{"formula": "Ba3Zn8Ga3", "sg": "C2/m", "xc": "DFT-r2SCAN", "interband ε_2 at 0.5 eV": 63, "interband ε_2 at 0.75 eV": 43, "interband ε_2 at 1 eV": 35, "interband ε_2 at 1.25 eV": 28, "interband ε_2 at 1.5 eV": 26, "interband ε_2 at 2 eV": 23}
{"formula": "Sc6Ni5Rh", "sg": "Cmmm", "xc": "DFT-r2SCAN", "interband ε_2 at 0.5 eV": 36, "interband ε_2 at 0.75 eV": 23, "interband ε_2 at 1 eV": 12, "interband ε_2 at 1.25 eV": 8.2, "interband ε_2 at 1.5 eV": 7.5, "interband ε_2 at 2 eV": 6.5}
{"formula": "Ca2Ni3Zn2", "sg": "C2/m", "xc": "DFT-r2SCAN", "interband ε_2 at 3 eV": 11, "interband ε_2 at 5 eV": 3.4}
{"formula": "ZrAsH", "sg": "P-6m2", "xc": "DFT-r2SCAN", "interband ε_2 at 0.5 eV": 6.2, "interband ε_2 at 0.75 eV": 5.5, "interband ε_2 at 1 eV": 5.4, "interband ε_2 at 1.25 eV": 6.9, "interband ε_2 at 1.5 eV": 9.6, "interband ε_2 at 2 eV": 14}
{"formula": "PdPt3B2", "sg": "Pm", "xc": "DFT-r2SCAN", "interband ε_2 at 0.5 eV": 16, "interband ε_2 at 0.75 eV": 16, "interband ε_2 at 1 eV": 12, "interband ε_2 at 1.25 eV": 10, "interband ε_2 at 1.5 eV": 12, "interband ε_2 at 2 eV": 18}
{"formula": "Mg6IrGa2", "sg": "P-62m", "xc": "DFT-r2SCAN", "interband ε_2 at 0.5 eV": 80, "interband ε_2 at 0.75 eV": 74, "interband ε_2 at 1 eV": 60, "interband ε_2 at 1.25 eV": 31, "interband ε_2 at 1.5 eV": 28, "interband ε_2 at 2 eV": 26}
{"formula": "SrCuZnGe2", "sg": "I-4m2", "xc": "DFT-r2SCAN", "interband ε_2 at 3 eV": 17, "interband ε_2 at 5 eV": 8.4}
{"formula": "Hf15Zr", "sg": "P-6m2", "xc": "DFT-r2SCAN", "interband ε_2 at 0.5 eV": 8.3, "interband ε_2 at 0.75 eV": 30, "interband ε_2 at 1 eV": 46, "interband ε_2 at 1.25 eV": 29, "interband ε_2 at 1.5 eV": 24, "interband ε_2 at 2 eV": 27}
{"formula": "TmSb", "sg": "Pm-3m", "xc": "r²SCAN+rVV10", "interband ε_2 at 3 eV": 14, "interband ε_2 at 5 eV": 7.7}
{"formula": "YMg2Au4Ga", "sg": "R-3m", "xc": "DFT-r2SCAN", "interband ε_2 at 0.5 eV": 75, "interband ε_2 at 0.75 eV": 48, "interband ε_2 at 1 eV": 43, "interband ε_2 at 1.25 eV": 38, "interband ε_2 at 1.5 eV": 25, "interband ε_2 at 2 eV": 22}
{"formula": "Ti5ZnBi3", "sg": "P63/mcm", "xc": "DFT-r2SCAN", "interband ε_2 at 0.5 eV": 62, "interband ε_2 at 0.75 eV": 47, "interband ε_2 at 1 eV": 37, "interband ε_2 at 1.25 eV": 26, "interband ε_2 at 1.5 eV": 26, "interband ε_2 at 2 eV": 17}
{"formula": "SrZnAl", "sg": "Cmce", "xc": "DFT-r2SCAN", "interband ε_2 at 0.5 eV": 56, "interband ε_2 at 0.75 eV": 48, "interband ε_2 at 1 eV": 32, "interband ε_2 at 1.25 eV": 28, "interband ε_2 at 1.5 eV": 17, "interband ε_2 at 2 eV": 4.9}
{"formula": "Ca2ZnSi3", "sg": "Fmmm", "xc": "DFT-r2SCAN", "interband ε_2 at 0.5 eV": 14, "interband ε_2 at 0.75 eV": 16, "interband ε_2 at 1 eV": 18, "interband ε_2 at 1.25 eV": 16, "interband ε_2 at 1.5 eV": 10, "interband ε_2 at 2 eV": 5.4}
{"formula": "MgZrPt2", "sg": "Fm-3m", "xc": "DFT-r2SCAN", "interband ε_2 at 3 eV": 7.6, "interband ε_2 at 5 eV": 13}
{"formula": "TaNb3W4", "sg": "Pmmm", "xc": "DFT-r2SCAN", "interband ε_2 at 3 eV": 19, "interband ε_2 at 5 eV": 24}
{"formula": "TiH2Se2", "sg": "C2/m", "xc": "r²SCAN+rVV10", "interband ε_2 at 3 eV": 3.3, "interband ε_2 at 5 eV": 6.2}
{"formula": "TaVIr2", "sg": "P4/mmm", "xc": "DFT-r2SCAN", "interband ε_2 at 3 eV": 28, "interband ε_2 at 5 eV": 15}
{"formula": "La2MgCu", "sg": "P4/mmm", "xc": "DFT-r2SCAN", "interband ε_2 at 0.5 eV": 48, "interband ε_2 at 0.75 eV": 41, "interband ε_2 at 1 eV": 35, "interband ε_2 at 1.25 eV": 26, "interband ε_2 at 1.5 eV": 22, "interband ε_2 at 2 eV": 17}
{"formula": "Sc2ZnC", "sg": "P63/mmc", "xc": "DFT-r2SCAN", "interband ε_2 at 0.5 eV": 41, "interband ε_2 at 0.75 eV": 47, "interband ε_2 at 1 eV": 36, "interband ε_2 at 1.25 eV": 18, "interband ε_2 at 1.5 eV": 9.9, "interband ε_2 at 2 eV": 11}
{"formula": "Ba2PdAs2", "sg": "C2/m", "xc": "r²SCAN+rVV10", "interband ε_2 at 0.5 eV": 17, "interband ε_2 at 0.75 eV": 9.7, "interband ε_2 at 1 eV": 13, "interband ε_2 at 1.25 eV": 6.4, "interband ε_2 at 1.5 eV": 6.5, "interband ε_2 at 2 eV": 9.4}
{"formula": "BaAu3Ga2", "sg": "Cmcm", "xc": "DFT-r2SCAN", "interband ε_2 at 0.5 eV": 67, "interband ε_2 at 0.75 eV": 41, "interband ε_2 at 1 eV": 38, "interband ε_2 at 1.25 eV": 31, "interband ε_2 at 1.5 eV": 22, "interband ε_2 at 2 eV": 19}
{"formula": "MgPd2Zn", "sg": "P4/mmm", "xc": "DFT-r2SCAN", "interband ε_2 at 3 eV": 7.7, "interband ε_2 at 5 eV": 5.7}
{"formula": "MgPd5P", "sg": "P4/mmm", "xc": "DFT-r2SCAN", "interband ε_2 at 3 eV": 13, "interband ε_2 at 5 eV": 4.4}
{"formula": "Ti3S", "sg": "I-4", "xc": "DFT-r2SCAN", "interband ε_2 at 0.5 eV": 71, "interband ε_2 at 0.75 eV": 51, "interband ε_2 at 1 eV": 39, "interband ε_2 at 1.25 eV": 37, "interband ε_2 at 1.5 eV": 32, "interband ε_2 at 2 eV": 24}